{"formula": "Cd4ZnS4Te", "sg": "I-4m2", "xc": "hybrid DFT (HSE06)", "lattice constant a [Å]": 4.191, "unit cell dimension c [Å]": 29.63, "density [g/cm^3]": 4.919, "average nearest-neighbor distance [Å]": 2.534, "closest atom–atom distance [Å]": 2.410}
{"formula": "rhombohedral Mo₃V₃Si₂", "sg": "R32", "xc": "DFT (r2SCAN)", "lattice constant a [Å]": 6.753, "unit cell dimension c [Å]": 8.270, "density [g/cm^3]": 7.577, "average nearest-neighbor distance [Å]": 2.449, "shortest bond length from Si to its first coordination sphere [Å]": 2.632, "maximum first-shell bond length around silicon [Å]": 2.711}
{"formula": "CuNiSr₂", "case": "(101̄0)-oriented film, about 7 Å thick (on the ordered crystal's own axes)", "xc": "DFT-PBEsol", "lattice constant a [Å]": 4.156, "lattice constant b [Å]": 15.41, "average nearest-neighbor distance [Å]": 2.645, "thickness t measured between outermost atomic centres [Å]": 5.970}
{"formula": "rhombohedral ordered Ga₀.₅Al₀.₅N", "sg": "R3̄m", "case": "+0.75% uniaxial strain along [0001]", "xc": "DFT (r2SCAN)", "lattice constant a [Å]": 2.918, "unit cell dimension c [Å]": 28.87, "density [g/cm^3]": 5.837, "average nearest-neighbor distance [Å]": 2.060, "shortest bond length from Al to its first coordination sphere [Å]": 2.039, "maximum first-shell bond length around aluminum [Å]": 2.051}